1. Y$_4$NiPt$_3$ (Pm): r2SCAN imaginary part of the dielectric constant due to interband transitions at 3 eV 12, imaginary part of the dielectric constant due to interband transitions at 5 eV 7.5
2. Sr$_4$SSe$_3$ (R$\bar{3}$m): PBEsol lowest q = 0 optical phonon frequency ν$_{opt}$ (minus sign if imaginary) 62.86 1/cm, average high-frequency dielectric constant 5.268, n$_∞$ (orientational average) 2.295, birefringence n$_∥$ − n$_⊥$ relative to the optic axis -0.003
3. ZnBeSe$_2$ (Pmn2$_1$): r2SCAN electron density-of-states effective mass 0.22 m₀, effective DOS N$_c$ (T = 300 K) 2.5e+18 per cm³, splitting between the lowest and second-lowest conduction bands 0.18 eV, m$_h$ 0.59 m₀, DOS effective mass m*$_{DOS}$ (holes) 0.89 m₀, valence band effective density of states N$_v$ at 300 K 2.1e+19 per cm³
4. C$_6$H$_5$FN$_2$O$_2$ (P2$_1$/c): HSE06 calculated lowest direct bandgap 3.53 eV, bandgap calculated with spin–orbit coupling (SOC) 3.53 eV
5. C4H13Cl2N5O2 (C2/c): r2SCAN+rVV10 energy above the hull (EAH) 75 meV/atom, cohesive energy 4.14 eV/atom, density 1.55 g/cm^3
6. ErZrSb (I4/mmm): r2SCAN reflectance at 450 nm 42 %, reflectance at 550 nm 42 %, reflectance at 633 nm 43 %, reflectance at 650 nm 43 %
7. R-3m LiRhO2(0001) on Fm-3m MgS(100): r2SCAN+rVV10 interface separation energy 0.537 J m-2, shortest nearest-neighbour distance across the interface 2.05 Å, interface dipole barrier -1.38 eV
8. Rb$_4$CeAc$_3$S$_8$ (R$\bar{3}$m): r2SCAN+rVV10 separation of the two highest valence bands in the VBM spin channel 1.94 eV, energy spacing ΔE between the α- and β-spin valence-band tops 1.93 eV
9. Rb$_3$(SO$_4$)F (I4/mcm): r2SCAN shifted to the HSE06 gap direct optical absorption onset E$_{onset}$ at 1 μm⁻¹ 8.12 eV, calculated energy difference ΔE (absorption onset minus band gap) 1.05 eV, direct optical absorption onset E$_{onset}$ at 10 μm⁻¹ 9.05 eV, absorption coefficient at 589 nm from direct transitions 0.00 per μm, ideal solar conversion efficiency of a 0.5 micron thick PV cell without phonon-assisted absorption 0.0 %
10. Hg$_3$Zn$_2$STe$_4$ (R3m): PET-OMAD-S (machine-learned potential) G$_{Hill}$ 13.50 GPa, VRH-averaged elastic modulus E 36.82 GPa, C$_{11}$ 60.72 GPa, C$_{12}$ 34.46 GPa, C$_{13}$ 33.61 GPa, C$_{33}$ 85.90 GPa
11. Na$_2$BeB$_2$O$_5$ (C2/c), missing oxygen atom (VO), 8f site at (0.16, 0.33, 0.66), most favorable growth conditions for the defect: r2SCAN with HSE06 band edges (remark: further charges may be stable) defect formation energy with E$_F$ halfway between the VBM and CBM 1.93 eV
12. Ba2ZnSbS5 (Cmc21): r2SCAN+rVV10 ρλ along the worst axis 80.0 ×10⁻¹⁶ Ω m²
13. Cs$_4$Y$_3$ScSe$_8$ (R$\bar{3}$m): r2SCAN+rVV10 electric field gradient V$_{zz}$ at Y 1.79 ×10²¹ V/m², asymmetry parameter of the electric field gradient at Y 0.24, electric field gradient V$_{zz}$ at Sc 0.33 ×10²¹ V/m², asymmetry parameter of the electric field gradient at Sc 0.00, Sc quadrupolar coupling magnitude 1.73 MHz, maximum scandium nuclear quadrupole resonance (NQR) frequency 0.372 MHz
14. CaLa$_{14}$Mg (P4/mmm): r2SCAN E$_{form}$ 0.00 eV/atom
15. CuAl$_{0.625}$In$_{0.375}$S$_2$ (I$\bar{4}$2d), chemically disordered alloy: HSE06 calculated E$_g$ 2.17 eV
16. tellurite (TeO$_2$): r2SCAN+rVV10 average Bader charge of Te 2.46 e, average Bader charge of O -1.23 e
17. LaBiO2Te (I4mm): HSE06 calculated E$_g$ 1.45 eV
18. corundum-type Mg$_4$Ta$_2$O$_9$ (P$\bar{3}$c1), tantalum antisite on the magnesium site (TaMg), crystallographic site 4d, x/a = 1/3, y/b = 2/3, z/c = 0.31: HSE06 full width at half maximum of the emission band at 300 K for hole capture at charge +2 0.75 eV
19. Sc$_6$Ru$_2$Bi (Immm): r2SCAN imaginary part of the dielectric constant due to interband transitions at 3 eV 17, imaginary part of the dielectric constant due to interband transitions at 5 eV 8.0
20. zinc-blende InAs (F-43m), As 3d5/2 core level: HSE06 core-level-to-VBM binding energy difference 39.75 eV
21. LiSi$_2$B (P4$_2$/nmc): r2SCAN shifted to the HSE06 gap calculated energy difference ΔE (absorption onset minus band gap) 0.52 eV, direct optical absorption onset E$_{onset}$ at 10 μm⁻¹ 2.39 eV, absorption coefficient at 589 nm from direct transitions 0.90 per μm, ideal solar conversion efficiency of a 0.5 micron thick PV cell without phonon-assisted absorption 15.3 %
22. Rb$_2$Hg$_7$ (P$\bar{3}$m1): r2SCAN DOS at the Fermi level (SOC included) 0.34 per eV per atom
23. ScRh$_2$In (Fm$\bar{3}$m): r2SCAN volume per atom 16.3 A^3/atom
24. FeCl2·2H2O (C2/m), (110) surface, ending in H over ClO: r2SCAN+U+rVV10 scalar surface stress ½ Tr f (positive if tensile) 0.3 N/m